First-principles data

potassium indium telluride (K$_3$In$_2$Te$_4$) (Pnnm) by r²SCAN → enthalpy of formation -0.91 eV/atom
potassium calcium thorium selenide (K$_2$CaThSe$_4$) (P2/m) by HSE → theoretical energy gap 2.77 eV
Rb3CaF6 (P-1) by r2SCAN shifted to the HSE06 gap → long-wavelength index of refraction 1.51, high-frequency dielectric constant ε$_∞$ 2.29, refractive index n (λ = 589 nm) 1.62, optical birefringence (λ → ∞) 0.311, birefringence at a wavelength of 589 nm 0.565, energy at which direct absorption first reaches 1 per micrometre 2.62 eV
Ti$_2$NbMo intermetallic (Cmcm) by r²SCAN → ratio of absorption cross-section to particle volume for a small sphere suspended in water at wavelengths of 400 to 700 nm 13 μm²/μm³, ratio of absorption cross-section to particle volume for a small sphere suspended in water at wavelengths of 700 to 1350 nm 3.6 μm²/μm³